orthorhombic BiNb2O6 (Pmc21, no. 26) by r2SCAN -> volume of the unit cell (18 atoms) 247.3 Å³
monoclinic GaBN2 (Pm, no. 6) by r2SCAN -> volume of the unit cell 163.0 Å³, number of formula units Z 4
CsDyHgTe3 (Cmcm) by HSE06+D3 -> volume of the unit cell 826.1 Å³, number of formula units Z 4
Li4PdH5 (I4/m) by r2SCAN -> volume of the unit cell (Z = 2) 160.0 Å³
trigonal Hg5ZnSe2Te4 (P3m1, no. 156) by vdW-DF-C09 -> volume of the unit cell (12 atoms) 371.8 Å³
orthorhombic ScIrGa2 (Cmcm, no. 63) by r2SCAN -> volume of the unit cell (Z = 4) 267.3 Å³
orthorhombic PbSn3Se3S (Amm2, no. 38) by SOGGA11 -> volume of the unit cell (16 atoms) 410.8 Å³
cubic arsenic (Pm-3m, no. 221) by SCAN -> volume of the unit cell (1 atom) 19.58 Å³
triclinic CrVI4 (P-1, no. 2) by r2SCAN+U+rVV10 -> volume of the unit cell 396.4 Å³, number of formula units Z 2, volume per atom 33.03 Å³
orthorhombic KGdCdTe3 (Cmcm, no. 63) by r2SCAN+rVV10 -> volume of the unit cell 818.9 Å³, number of formula units Z 4
LaO2 (Immm) by r2SCAN -> volume of the unit cell 197.4 Å³, number of formula units Z 4, volume per atom 16.45 Å³
lithium niobate-type magnesium titanate by HSE06 -> volume of the unit cell (hexagonal axes, Z = 6) 303.7 Å³, volume per atom 10.12 Å³
Lu2Sn (P63/mmc) by SevenNet-0 (machine-learned potential) -> volume of the unit cell (6 atoms) 157.8 Å³
CaIrO3-type NaOsO3 by r2SCAN -> volume of the unit cell 221.6 Å³, number of atoms in the cell 20
trigonal Cu2ScTiS4 (P3m1, no. 156) by r2SCAN -> volume of the unit cell 140.0 Å³, number of formula units Z 1, volume per atom 17.50 Å³
trigonal NaCoMoCl6 (P312, no. 149) by r2SCAN+U -> volume of the unit cell 213.6 Å³, number of atoms in the cell 9